First-principles data

Within r²SCAN, the Th-Cu-Zn compound ThCu2Zn2 in No. 139 is found to have a unit cell volume of 174.1 Å³ and a number of formula units Z of 2. Within r²SCAN, Ag3SH2 in No. 71 is found to have a unit cell volume (12 atoms) of 171.0 Å³ and a volume per atom of 14.25 Å³.